DFT results

[r²SCAN+rVV10] AgSb3 [R-3m]: DOS at EF with SOC = 0.47 per eV per atom
[r²SCAN+rVV10] CdHg3Te4 [P-43m, no. 215]: DOS at EF with SOC = 0.00 per eV per atom
[r²SCAN+rVV10] Ba2SrSb2 [P4/mbm]: DOS at EF with SOC = 0.08 per eV per atom
[DFT (r2SCAN)] Na5PoO6 [C2/m, no. 12]: DOS at EF with SOC = 0.50 per eV per atom
[DFT (r2SCAN)] IrNi2MgB [P4/mmm, no. 123]: DOS at EF with SOC = 0.11 per eV per atom, atomisation energy per atom including spin-orbit effects = 5.01 eV per atom
[DFT (r2SCAN)] HfTaAl2 [P4/mmm]: DOS at EF with SOC = 0.54 per eV per atom, atomisation energy per atom including spin-orbit effects = 5.50 eV per atom
[DFT (r2SCAN)] Mg3Pt2Ga3 [Cmcm]: DOS at EF with SOC = 0.35 per eV per atom
[r²SCAN+rVV10] SnPaS4 [C2/m, no. 12]: DOS at EF with SOC = 0.47 per eV per atom
[DFT (r2SCAN)] PtY2GeSi [C2/m, no. 12]: DOS at EF with SOC = 0.54 per eV per atom
[DFT (r2SCAN)] Ba8Sb [I4/mmm, no. 139]: DOS at EF with SOC = 0.75 per eV per atom
[DFT (r2SCAN)] OsNb2B2 [P4/mnc, no. 128]: DOS at EF with SOC = 0.45 per eV per atom, atomisation energy per atom including spin-orbit effects = 7.25 eV per atom
[DFT (r2SCAN)] Al4Ga2IrLa [P4/mmm, no. 123]: DOS at EF with SOC = 0.29 per eV per atom
[r²SCAN+rVV10] Rb2U2TiSe6 [C2/m]: DOS at EF with SOC = 0.24 per eV per atom
[DFT (r2SCAN)] Zn2PtPd [P4/mmm, no. 123]: DOS at EF with SOC = 0.20 per eV per atom
[DFT (r2SCAN)] PtIr2Zr [P4/mmm, no. 123]: DOS at EF with SOC = 0.42 per eV per atom, atomisation energy per atom including spin-orbit effects = 6.76 eV per atom
[DFT (r2SCAN)] MgAu4Zn2Al [R-3m]: DOS at EF with SOC = 0.24 per eV per atom
[DFT (r2SCAN)] ZrBi6O12 [R-3, no. 148]: DOS at EF with SOC = 0.40 per eV per atom
[DFT (r2SCAN)] SnAgBa4 [C2/c, no. 15]: DOS at EF with SOC = 0.76 per eV per atom
[DFT (r2SCAN)] Pt8NiCa3 [R-3m, no. 166]: DOS at EF with SOC = 0.57 per eV per atom, atomisation energy per atom including spin-orbit effects = 5.07 eV per atom
[DFT (r2SCAN)] Pt4BaGe [C2/m, no. 12]: DOS at EF with SOC = 0.33 per eV per atom
[DFT (r2SCAN)] Ga6Sn [P4/nbm]: DOS at EF with SOC = 0.34 per eV per atom
[DFT (r2SCAN)] RbKGa2Pb2 [P4mm]: DOS at EF with SOC = 0.14 per eV per atom
[DFT (r2SCAN)] AgAu5Zn2 [Immm]: DOS at EF with SOC = 0.28 per eV per atom
[DFT (r2SCAN)] CrFe5Pt6 [Cmmm]: DOS at EF with SOC = 0.62 per eV per atom, atomisation energy per atom including spin-orbit effects = 5.12 eV per atom